First-principles data

Ag<sub>6</sub>SiO<sub>4</sub>(SO<sub>4</sub>) in I4<sub>1</sub>/amd, no. 141, (001) facet, outermost layer half a layer of Ag, subsurface 4 O; r²SCAN; tensile surface stress averaged over directions: -0.6 N/m